DFT results

K₈LiAlP₄ (C2/m), +1.5% (010) biaxial strain | DFT-PBE | maximum first-shell bond length around phosphorus 2.364 angstrom | out-of-plane strain normal to (010) -0.816 %